Calculated properties

Within r2SCAN, YIr6Ge3Si in P-6m2 is found to have a NN Ir–Si separation of 2.43 Å, a NN Ir–Ge separation of 2.44 Å and a NN Y–Ge separation of 3.07 Å.
orthorhombic LaPu2N4 in Cmc21 was studied in r2SCAN, where its opposite-spin valence band edge below the VBM equals 0.51 eV and its spin splitting between the conduction band edges equals 0.51 eV.